Calculated properties

Formula, Space group, Case, Theory, Result
BaNb2V2O11, R-3m, mobile holes (h⁺), HSE06 + SOC, maximum power factor divided by relaxation time at 300 K with a Seebeck coefficient magnitude of at least 100 μV/K 7.8 ×10¹⁰ W/(m K² s)
barium digermanate, Cmce, n-type carriers, r2SCAN + SOC, peak τ-scaled power factor σS²/τ at 300 K 2.4 ×10¹⁰ W/(m K² s); peak τ-scaled power factor σS²/τ at 600 K 7.1 ×10¹⁰ W/(m K² s); peak τ-scaled power factor σS²/τ at 900 K 12 ×10¹⁰ W/(m K² s)